Computed values

When Li2Sb(CO3)(PO4) in P21/m is calculated with r2SCAN shifted to the HSE06 gap, the refractive index n (λ → ∞) is 1.69, the high-frequency relative permittivity is 2.87, the RI at 589 nm is 1.72, the Δn(λ → ∞) is 0.068, the Δn(589 nm) is 0.076 and the reciprocal dispersive power is 37.
We ran r2SCAN on Sc2Pt4GaAl in Amm2 and found that its L* is 76, its CIELAB a* is -1, its b* value is 4 and its CIELAB chroma is 4.
When Ca2Au4Zn3Ge in P-4m2 is calculated with r2SCAN, the ρ × λ (worst axis) is 30.6 ×10⁻¹⁶ Ω m².
We ran r2SCAN+rVV10 on PbEr2Se4 in Pnma and found that its electric field gradient V_zz at Pb is -5.84 ×10²¹ V/m² and its Pb-site field-gradient asymmetry parameter is 0.55.
When CrTiV2O6 in R3 is calculated with r2SCAN+U, the DOS effective mass m_d* of the conduction band is 25 m_e, the electron effective density of states (Nc) at 300 K is 3.1e+21 cm^-3, the energy separation to the next conduction band of the same spin is 0.37 eV, the m_h* is 24 m_e, the density of states effective mass of holes is 24 m_e and the effective valence band density of states (300 K) is 3e+21 cm^-3.
We ran r2SCAN on Mn5Ru in Cmmm (remark: doubtful: it relaxed to a cell whose proportions differ from the given one's by over 8%) and found that its lowest ω_opt(Γ) (< 0 if imaginary) is 176.0 cm^-1.
We ran r2SCAN on Sc8GaSn2 in C2/m and found that its partial DOS of Sc 3d states at E_F per eV and Sc atom is 1.02, its partial DOS of Ga 4s states at E_F per eV and Ga atom is 0.010, its partial DOS of Ga 4p states at E_F per eV and Ga atom is 0.22, its partial DOS of Sn 5s states at E_F per eV and Sn atom is 0.011 and its partial DOS of Sn 5p states at E_F per eV and Sn atom is 0.11.
When CsTlPbF4 in I4mm is calculated with r2SCAN, the electric field gradient V_zz at Pb is -9.75 ×10²¹ V/m² and the Pb-site field-gradient asymmetry parameter is 0.00.